Computed values

[r2SCAN and r2SCAN+rVV10] C2H10N2Nd2O16S4 (P-1): largest ω_LO among the polar modes = 3366 1/cm
[r2SCAN] Mg2Rh4Si3 (Cmce, no. 64): ΔE_f = -0.75 eV per atom
[HSE06] LaZnGa2Al4 (P4/mmm, no. 123) (remark: doubtful): N(E) within ~0.2 eV of E_F = 0.260 states/eV per atom
[r2SCAN] Zr3Ru2Pt (P4/mmm, no. 123), Mössbauer signal from 99Ru nuclei: isomer shift at Ru nuclei with respect to a metallic Ru absorber = -0.02 mm/s, Ru quadrupole coupling constant = 0.15 mm/s, EFG V_zz (Ru) = 1.97 ×10²¹ V/m², η_Q(Ru) = 0.00
[r2SCAN+rVV10] Te0.973O0.027 (P3121, no. 152), random solid solution: cell volume per atom = 33.7 Å³/atom
[HSE06] ilmenite CdSnO3 (R-3): highest zone-centre vibrational wavenumber from HSE06, excluding the LO shift = 634 1/cm, absolute Raman efficiency of the dominant line above 50 cm⁻¹ at the HSE06 level = 101.7 10⁻⁹ per cm and steradian, HSE06 Raman efficiency summed over all non-longitudinal modes above 50 cm⁻¹ = 212.0 10⁻⁹ per cm and steradian, HSE06 area fraction of the strongest peak in the Raman spectrum = 48 %, position of the strongest Raman peak (HSE06) = 634 1/cm
[r2SCAN+rVV10] CsGdS2 (R-3m), at 300 K: phonon frequency below which 50% of the heat is carried for a grain size of 100 nm = 58 1/cm, phonon frequency below which 90% of the heat is carried for a grain size of 100 nm = 115 1/cm
[r2SCAN] Sc4Hf2C4IBr (Pmma, no. 51): cell volume per atom = 15.9 Å³/atom